Calculations on In3Mg3PdRh2 (space group P-62m, no. 189) with r2SCAN yield an energy above the hull (EAH) of 65 meV atom⁻¹, a cohesion energy of 3.49 eV per atom, a DOS(E_F) of 0.40 per eV per atom, a γ_bare of 8.46 mJ/(mol K²) and a calculated density of 7.62 g/cm3. Calculations on CeIr2P2Pu (space group P-3m1, no. 164) with r2SCAN yield an energy above the hull (EAH) of 9 meV atom⁻¹, a cohesion energy of 5.94 eV per atom, a DOS(E_F) of 0.32 per eV per atom, a γ_bare of 4.62 mJ/(mol K²), a calculated density of 12.05 g/cm3 and a spin-orbit-corrected formation energy per atom of -1.248 eV per atom. Calculations on Sc2RuIn2 (space group I4/mmm) with r2SCAN yield an energy above the hull (EAH) of 95 meV atom⁻¹, a cohesion energy of 4.30 eV per atom, a DOS(E_F) of 0.43 per eV per atom, a γ_bare of 5.05 mJ/(mol K²) and a calculated density of 6.76 g/cm3. Calculations on CaMg4Si3 (space group P4/mmm, no. 123) with r2SCAN yield an energy above the hull (EAH) of 23 meV atom⁻¹, a cohesion energy of 3.15 eV per atom, a DOS(E_F) of 0.18 per eV per atom, a γ_bare of 3.36 mJ/(mol K²) and a calculated density of 2.16 g/cm3.